Calculated properties

Pd<sub>4</sub>AlSi (Pmc2<sub>1</sub>) | DFT (r2SCAN) | total spin moment: 0.00 μB/formula unit
Tl<sub>2</sub>Sn<sub>2</sub>Te<sub>3</sub> (C2/m) | r2SCAN+rVV10 | total spin moment: 0.00 μB/formula unit
WFe<sub>2</sub>ScN (P4/mmm) | optB88-vdW | total spin moment: 0.00 μB/formula unit
HfPtAl (P-62m) | DFT (r2SCAN) | total spin moment: 0.00 μB/formula unit
CsCoCl<sub>3</sub> (P6<sub>3</sub>/mmc) | DFT-LDA (remark: other calculations of this phase find no net moment) | total spin moment: 3.0 μB/formula unit
HfP<sub>2</sub>Se<sub>6</sub> (C2) | r2SCAN+rVV10 | total spin moment: 0.00 μB/formula unit
RePt<sub>3</sub> (R-3m) | r2SCAN+rVV10 | total spin moment: 0.00 μB/formula unit
YSeS (P4/nmm) | DFT (r2SCAN) | total spin moment: 0.00 μB/formula unit
CsSbAsF<sub>7</sub> (P1) | PBE0 | total spin moment: 0.00 μB/formula unit
LiMn<sub>8</sub>Ge<sub>3</sub> (Imm2) | DFT (r2SCAN) | total spin moment: 4.80 μB/formula unit
Dy<sub>3</sub>ZnC (Pm-3m) | r2SCAN+rVV10 (remark: 4f moments left out) | total spin moment: 1.06 μB/formula unit
WCoNi<sub>6</sub> (Fmmm) | HISS (remark: other calculations of this phase find no net moment) | total spin moment: 6.99 μB/formula unit
InGaTe (P3m1) | rev-vdW-DF2 | total spin moment: 0.00 μB/formula unit
RuB<sub>3</sub> (Pmmn) | DFT (r2SCAN) | total spin moment: 0.00 μB/formula unit
Ba<sub>3</sub>CaOCl<sub>6</sub> (P6<sub>3</sub>mc) | r2SCAN+rVV10 | total spin moment: 0.00 μB/formula unit
SrCa<sub>4</sub>Ni<sub>17</sub>As<sub>8</sub> (Amm2) | DFT (PBE) | total spin moment: 0.00 μB/formula unit
AuGe2Si21O48 (C2) | DFT (r2SCAN) (remark: the magnetic order is undecided) | total spin moment: 1.00 μB/formula unit
Y<sub>2</sub>MnRu<sub>3</sub>Si<sub>4</sub> (C222) | DFT (PBEsol) (remark: doubtful: it relaxed to a cell whose proportions differ from the given one's by over 8%; another spin order may be lower) | total spin moment: 2.01 μB/formula unit
R-phase BiFeO<sub>3</sub> | r2SCAN+U | total spin moment: 0.00 μB/formula unit
Fe2Pt2PdNi3 (Pmm2) | vdW-DF-cx (remark: another spin order may be lower) | total spin moment: 9.32 μB/formula unit
Ca3ZrO5 (P-1) | DFT (r2SCAN) | total spin moment: 0.00 μB/formula unit
KVO<sub>2</sub> (Pna2<sub>1</sub>) | DFT (r2SCAN) | total spin moment: 2.0 μB/formula unit
Mn<sub>2</sub>Fe<sub>2</sub>Co (C2/m) | optB86b-vdW (remark: another spin order may be lower) | total spin moment: 7.92 μB/formula unit
Bi<sub>3</sub>O<sub>2</sub>S<sub>3</sub> (I4/mmm) | r2SCAN+rVV10 | total spin moment: 0.00 μB/formula unit
SrCuBi (P6<sub>3</sub>/mmc) | DFT (r2SCAN) | total spin moment: 0.00 μB/formula unit
PdF2-type NiF<sub>2</sub> | optB88-vdW+SOC (remark: other calculations of this phase find no net moment) | total spin moment: 2.00 μB/formula unit
ReSnS<sub>2</sub>Te<sub>2</sub> (P-6m2) | DFT (PBE) | total spin moment: 0.00 μB/formula unit
Cs<sub>2</sub>PuI<sub>2</sub>Br<sub>4</sub> (I4/mmm) | r2SCAN+rVV10 | total spin moment: 0.00 μB/formula unit
BeCd<sub>2</sub>ZnAs<sub>8</sub> (P1) | r2SCAN+rVV10 | total spin moment: 0.00 μB/formula unit
CeB4 (P4/mbm) | PBE+D3 | total spin moment: 0.00 μB/formula unit
La3Sc (Pm-3m) | DFT (PBE) | total spin moment: 0.00 μB/formula unit
LaTa3O9 (Cmcm) | r2SCAN+rVV10 | total spin moment: 0.00 μB/formula unit